{"compound": "HgNd2O4", "space_group": "C2/m", "method": "r2SCAN meta-GGA", "remark": "4f moments left out", "magnetic moment [μB/formula unit]": 0.00}
{"compound": "Ac2GeI2", "space_group": "R-3m", "method": "r2SCAN+D4", "magnetic moment [μB per formula unit]": 0.00}
{"compound": "CoIrLaO6", "space_group": "P312", "method": "BLYP", "remark": "other calculations of this phase find no net moment", "total magnetic moment per formula unit [μB]": 2.68}
{"compound": "Hf15SrO31", "space_group": "P1", "method": "r2SCAN meta-GGA", "net moment [μB/formula unit]": 0.00}
{"compound": "Ni3Zr2Si", "space_group": "P6_3/mmc", "method": "GGA-PBEsol", "total spin moment per formula unit [μB]": 0.00}
{"compound": "V2CrMgO6", "space_group": "R3", "method": "r2SCAN meta-GGA", "net moment [μB/formula unit]": 0.00}
{"compound": "TaLaC2", "space_group": "C2/m", "method": "r2SCAN meta-GGA", "magnetic moment [μB per formula unit]": 0.00}
{"compound": "Mn13Cu11O32", "space_group": "C2/m", "method": "r2SCAN+U", "total spin moment per formula unit [μB]": 38.00}